Simulation summary

* PtPdSe2 (Pmmm): PBEsol unit cell volume (4 atoms) 85.42 Å³